Simulation summary

| Crystal | Space group | System | Method | Result |
|---|---|---|---|---|
| InAlTeO6 | P-31c, #163 | - | DFT-r2SCAN | VB1–VB2 splitting 0.00 eV |
| silver manganese fluoride Ag6MnF12 | R-3, #148 | - | r2SCAN+U | logarithmic derivative of the magnetic moment with respect to volume -0.28; bulk modulus under hydrostatic loading 63.5 GPa |
| intermetallic TaNi2Al5 | I4/mmm, #139 | - | DFT-r2SCAN | modulus of rigidity 97 GPa; Young's modulus E 241 GPa |
| barium lanthanum oxide BaLa2O4 | Pnma, #62 | (101) face | r2SCAN+rVV10 | surface energy σ 1.06 J/m^2 |
| palladium titanium oxide PdTiO4 | Cmmm, #65 | - | DFT-r2SCAN | heat of formation -1.86 eV per atom |
| TiMoCN | P-3m1 | neutral Ti vacancy (next to 6 C), 32-atom cell, from the pure elements | PET-MAD-S 1.6 (machine-learned potential) | defect formation energy 4.91 eV |
| intermetallic Sc2MgMn | P4/mmm, #123 | - | DFT-r2SCAN | K0 56 GPa |
| Cd3Hg2SeTe4 | R3m, #160 | -0.8% biaxial strain parallel to (10-10) | DFT-HSE06 | computed VBM–CBM gap 0.62 eV |